Compound, Space group, System, Functional, Result
YMg4Zn2, Cmmm, -, r²SCAN, width of hyperbolic range 0.00 eV; mean interband ε2 from 800 to 2500 nm 36
ScPt2In, P4/mmm, -, PBEsol, lowest optical phonon at the zone centre (negative if imaginary) 89.50 cm⁻¹
LiTlOsCl6, P-31c, -, r²SCAN+rVV10, magnetic moment 0.00 μB per atom
Ca2LaNbO6, Pc, W dopant on a Nb site, HSE06, transition level above valence band (+1/0) 3.88 eV; transition level below conduction band (+1/0) 1.22 eV; transition level above valence band (0/-1) 4.39 eV; transition level below conduction band (0/-1) 0.71 eV